First-principles data

PET-OMAD-S (machine-learned potential) predicts that Al6P5N (P31m) has a formation energy of -0.6 eV per atom.
PBEsol predicts that TaSi3C4 (P3m1) has a formation energy of -0.1 eV per atom.
PBE gives HfPH (P63/mmc) a formation energy of -0.9 eV per atom.
HSE06 predicts that YZn3N3 (yttrium zinc nitride) (P6_3/mmc) has a formation energy of -0.5 eV per atom.
r2SCAN predicts that ZrAs2O7 (P21) has a formation energy of -2.0 eV per atom.
r²SCAN+rVV10 gives Pb2Cu2Te3 (lead copper telluride) (Pnma) a formation energy of -0.2 eV per atom.
r2SCAN predicts that Cr2SbAsO6 (R3) has a formation energy of -1.9 eV per atom.
PBE gives Ag2BaTe2 (Pnma) a formation energy of -0.8 eV per atom.
r2SCAN gives Co3NiSiP7 (P1) a formation energy of -0.4 eV per atom.
r2SCAN gives CsLaCl3 (cesium lanthanum chloride) (Pm-3m) a formation energy of -2.3 eV per atom.
r²SCAN+D4 predicts that silver bismuth telluride (R-3m) has a formation energy of -0.2 eV per atom.
r2SCAN predicts that Cs3PO3S (P213) has a formation energy of -2.1 eV per atom.
r²SCAN+D4 predicts that NbCO4 (Cmmm) has a formation energy of -2.1 eV per atom.
RPBE predicts that scheelite calcium tungstate (remark: doubtful: it includes the strain energy of another functional's geometry) has a formation energy of -2.6 eV per atom. In the lab, it shows a formation enthalpy of -1624.2 kJ/mol (scheelite, 298 K).
r2SCAN predicts that intermetallic La7Al (P4/mmm) has a formation energy of -0.1 eV per atom.
r2SCAN gives ZrRuNiSi2 (zirconium ruthenium nickel silicide) (I-4m2) a formation energy of -0.8 eV per atom.
r2SCAN predicts that Mo2SiP (P-6m2) has a formation energy of -0.5 eV per atom.
PBE predicts that C15b AuBe5 has a formation energy of -0.1 eV per atom.
r2SCAN predicts that GdTa2Ge2 (gadolinium tantalum germanide) (I4/mmm) has a formation energy of -0.6 eV per atom.
r2SCAN predicts that rutile-type silica has a formation energy of -2.9 eV per atom. As measured, SiO2 (P42/mnm) has a formation enthalpy of -874.4 kJ/mol (stishovite, 298 K).
r2SCAN predicts that Mn2Fe2Rh4B (manganese iron rhodium boride) (P4/mmm) has a formation energy of -0.2 eV per atom.
r²SCAN+rVV10 predicts that PbBiO2I2 (P4/mmm) has a formation energy of -1.0 eV per atom.
r2SCAN predicts that intermetallic YHg3 (Pm-3m) has a formation energy of -0.4 eV per atom.
r²SCAN+U gives FeVSiO4 (C2/c) a formation energy of -2.4 eV per atom.
LDA gives K4Br3F (Pm-3m) a formation energy of -2.1 eV per atom.
PBEsol gives TiMoH4 (titanium molybdenum hydride) (P4/mmm) a formation energy of -0.3 eV per atom.
PBE+U predicts that MgFe2Cr3O8 (magnesium iron chromium oxide) (R-3m) has a formation energy of -2.2 eV per atom.
PBEsol predicts that intermetallic TaWNb2 (F-43m) has a formation energy of 0.0 eV per atom.
r²SCAN+rVV10 predicts that Cs3FeO3 (cesium iron oxide) (Amm2) has a formation energy of -1.5 eV per atom.
SevenNet-l3i5 (machine-learned potential) gives HfTi2C3 (hafnium titanium carbide) (I4/mmm) a formation energy of -0.9 eV per atom.
r2SCAN predicts that intermetallic LaZnPb (P6_3/mmc) has a formation energy of -0.7 eV per atom.
r²SCAN+rVV10 gives Cd4TeS3 (P-43m) a formation energy of -0.7 eV per atom.